Calculated properties

Task: estimate the r²SCAN+SOC result for holes in NiSi3P4 [I-42m] (remark: The undoped crystal's own electrons and holes change the coefficient by 10 μV/K or more up to 10¹⁹ per cm³ at 600 K and up to 10²⁰ at 900 K, and the second set's often at heavier doping and lower temperature too. Those values hang on the gap, and on giving electrons and holes the same relaxation time. r2SCAN usually makes a gap too narrow. HSE06 gives these bands a gap of 0.90 eV).
Answer: highest power factor normalised by the relaxation time at 300 K 23 ×10¹⁰ W/(m K² s), highest power factor normalised by the relaxation time at 600 K 65 ×10¹⁰ W/(m K² s) and highest power factor normalised by the relaxation time at 900 K 100 ×10¹⁰ W/(m K² s)

Q: What does r²SCAN+SOC give for valence-band holes in SrGaGeH [P3m1] (remark: The undoped crystal's own electrons and holes change the coefficient by 10 μV/K or more up to 10¹⁸ per cm³ at 900 K, and the second set's often at heavier doping and lower temperature too. Those values hang on the gap, and on giving electrons and holes the same relaxation time. r2SCAN usually makes a gap too narrow. HSE06 gives these bands a gap of 0.97 eV)?
A: The highest power factor normalised by the relaxation time at 300 K is 6.3 ×10¹⁰ W/(m K² s), the highest power factor normalised by the relaxation time at 600 K is 22 ×10¹⁰ W/(m K² s) and the highest power factor normalised by the relaxation time at 900 K is 46 ×10¹⁰ W/(m K² s).

Task: estimate the HSE06+SOC result for valence-band holes in CaAu2SnS4 [I222].
Answer: highest power factor normalised by the relaxation time at 300 K 3.8 ×10¹⁰ W/(m K² s), highest power factor normalised by the relaxation time at 600 K 9.9 ×10¹⁰ W/(m K² s) and highest power factor normalised by the relaxation time at 900 K 17 ×10¹⁰ W/(m K² s)

Q: What does r²SCAN+SOC give for holes in Pt5InP [P4/mmm] (remark: The undoped crystal's own electrons and holes change the coefficient by 10 μV/K or more up to 10²⁰ per cm³ at 300 K, up to 10²¹ at 600 K and up to 10²¹ at 900 K, and the second set's often at heavier doping and lower temperature too. Those values, of which some even have their sign reversed, hang on the overlap, and on giving electrons and holes the same relaxation time. r2SCAN can close a real gap. HSE06 gives these bands no gap)?
A: The highest power factor normalised by the relaxation time at 300 K is 0.15 ×10¹⁰ W/(m K² s), the highest power factor normalised by the relaxation time at 600 K is 0.19 ×10¹⁰ W/(m K² s) and the highest power factor normalised by the relaxation time at 900 K is 0.011 ×10¹⁰ W/(m K² s).

Q: What does r²SCAN+SOC give for holes in AlAsO3 [R-3]?
A: The highest power factor normalised by the relaxation time at 300 K is 4.7 ×10¹⁰ W/(m K² s), the highest power factor normalised by the relaxation time at 600 K is 12 ×10¹⁰ W/(m K² s) and the highest power factor normalised by the relaxation time at 900 K is 18 ×10¹⁰ W/(m K² s).

Task: estimate the r²SCAN+SOC result for electrons in the conduction band of Sr3Ta2O8 [C2/c].
Answer: highest power factor normalised by the relaxation time at 300 K 8.8 ×10¹⁰ W/(m K² s), highest power factor normalised by the relaxation time at 600 K 12 ×10¹⁰ W/(m K² s) and highest power factor normalised by the relaxation time at 900 K 13 ×10¹⁰ W/(m K² s)

Q: What does HSE06+SOC give for electrons in the conduction band of Sr(ClO4)2·4H2O [P-1]?
A: The highest power factor normalised by the relaxation time at 300 K is 3.1 ×10¹⁰ W/(m K² s), the highest power factor normalised by the relaxation time at 600 K is 8.6 ×10¹⁰ W/(m K² s) and the highest power factor normalised by the relaxation time at 900 K is 16 ×10¹⁰ W/(m K² s).

Task: estimate the r²SCAN+SOC result for electrons in the conduction band of CuSCN [P6_3mc].
Answer: highest power factor normalised by the relaxation time at 300 K 27 ×10¹⁰ W/(m K² s), highest power factor normalised by the relaxation time at 600 K 57 ×10¹⁰ W/(m K² s) and highest power factor normalised by the relaxation time at 900 K 82 ×10¹⁰ W/(m K² s)

Q: What does HSE06+SOC give for electrons in Li2TaNbO6 [R3]?
A: The highest power factor normalised by the relaxation time at 300 K is 33 ×10¹⁰ W/(m K² s), the highest power factor normalised by the relaxation time at 600 K is 66 ×10¹⁰ W/(m K² s) and the highest power factor normalised by the relaxation time at 900 K is 78 ×10¹⁰ W/(m K² s).

Q: What does r²SCAN+SOC give for valence-band holes in ZnBe2S3 [Fdd2]?
A: The highest power factor normalised by the relaxation time at 300 K is 15 ×10¹⁰ W/(m K² s), the highest power factor normalised by the relaxation time at 600 K is 41 ×10¹⁰ W/(m K² s) and the highest power factor normalised by the relaxation time at 900 K is 67 ×10¹⁰ W/(m K² s).

Q: What does HSE06+SOC give for electrons in Ba2LaTaO6 [P21/c]?
A: The highest power factor normalised by the relaxation time at 300 K is 14 ×10¹⁰ W/(m K² s), the highest power factor normalised by the relaxation time at 600 K is 45 ×10¹⁰ W/(m K² s) and the highest power factor normalised by the relaxation time at 900 K is 76 ×10¹⁰ W/(m K² s).

Q: What does r²SCAN+SOC give for valence-band holes in Cu2ZnSnTe3Se [Cm] (remark: The undoped crystal's own electrons and holes change the coefficient by 10 μV/K or more up to 10²⁰ per cm³ at 300 K, up to 10²⁰ at 600 K and up to 10²⁰ at 900 K, and the second set's often at heavier doping and lower temperature too. Those values, of which some even have their sign reversed, hang on the overlap, and on giving electrons and holes the same relaxation time. r2SCAN can close a real gap. HSE06 gives these bands a gap of 0.27 eV)?
A: The maximum PF/τ at 600 K with a Seebeck coefficient of at least 100 μV/K in magnitude is 18 ×10¹⁰ W/(m K² s).

Task: estimate the HSE06+SOC result for holes in In(NH3)(NH2)F2 [P21/c].
Answer: highest power factor normalised by the relaxation time at 300 K 11 ×10¹⁰ W/(m K² s), highest power factor normalised by the relaxation time at 600 K 16 ×10¹⁰ W/(m K² s) and highest power factor normalised by the relaxation time at 900 K 16 ×10¹⁰ W/(m K² s)

Task: estimate the HSE06+SOC result for holes in In2GeTe [I-42d].
Answer: highest power factor normalised by the relaxation time at 300 K 5.5 ×10¹⁰ W/(m K² s), highest power factor normalised by the relaxation time at 600 K 20 ×10¹⁰ W/(m K² s) and highest power factor normalised by the relaxation time at 900 K 39 ×10¹⁰ W/(m K² s)

Q: What does HSE06+SOC give for valence-band holes in Ag2HgSiSe3S [Cm]?
A: The maximum PF/τ at 300 K with a Seebeck coefficient of at least 100 μV/K in magnitude is 9.1 ×10¹⁰ W/(m K² s).

Task: estimate the HSE06+SOC result for valence-band holes in ZnGa2Te4 [P-42m].
Answer: highest power factor normalised by the relaxation time at 300 K 6.9 ×10¹⁰ W/(m K² s), highest power factor normalised by the relaxation time at 600 K 22 ×10¹⁰ W/(m K² s) and highest power factor normalised by the relaxation time at 900 K 45 ×10¹⁰ W/(m K² s)